Calculated properties

| Crystal | Space group | Theory | Remark | Result |
|---|---|---|---|---|
| Pt5Ga3 | Pbam | r²SCAN | - | unit cell volume (Z = 2) 238.1 Å³; volume per atom 14.88 Å³ |
| Ti₂B₂N | #187 | r²SCAN | - | volume of the unit cell (10 atoms) 89.20 Å³; volume per atom 8.920 Å³ |
| NaBaIn₂GaP₄ | #111 | PET-MAD-S 1.6 (machine-learned potential) | - | volume of the conventional unit cell 249.6 Å³; number of atoms in the cell 9; volume per atom 27.73 Å³ |
| ScVO4 | Cmcm | r²SCAN | - | cell volume 312.3 Å³; number of atoms in the cell 24; volume per atom 13.01 Å³ |
| NaCaAsO4 | I-4 | HSE | - | unit-cell volume 249.2 Å³; number of atoms in the cell 14 |
| Si2GeC | Cm | GGA-PBEsol | - | volume of the unit cell (Z = 4) 252.0 Å³ |
| InGaSe2 | I4/mcm | GGA-PBEsol | - | volume of the conventional unit cell (16 atoms) 392.6 Å³ |
| MgSnO₂ | #11 | SevenNet-l3i5 (machine-learned potential) | doubtful: it relaxed to a cell whose proportions differ from the given one's by over 8% | cell volume (Z = 2) 147.8 Å³; volume per atom 18.47 Å³ |
| C₂₄H₂₀Si | #114 | HSE06+D3 | - | unit-cell volume (Z = 2) 875.2 Å³; volume per atom 9.724 Å³ |
| YSb₃ | #25 | r2SCAN+rVV10 | - | conventional cell volume (Z = 1) 120.4 Å³ |
| Au₂TiSe₃ | #44 | r²SCAN | - | cell volume 297.6 Å³; number of atoms in the cell 12; volume per atom 24.80 Å³ |
| HfSiSe | #129 | LDA | - | volume of the unit cell 103.3 Å³; number of formula units Z 2; volume per atom 17.21 Å³ |
| Zn₄O(PO₄)₂ | #4 | r²SCAN | - | unit cell volume 664.2 Å³; number of atoms in the cell 60 |
| Hf₅CO₄ | #166 | GGA-PBEsol | - | unit cell volume (hexagonal axes, 30 atoms) 349.4 Å³; volume per atom 11.65 Å³ |
| Ta₂O₅ | #65 | PET-MAD-S 1.6 (machine-learned potential) | - | unit cell volume 193.0 Å³; number of formula units Z 2 |
| YZrPt₆ | #123 | HISS | - | unit cell volume 131.6 Å³; number of atoms in the cell 8; volume per atom 16.45 Å³ |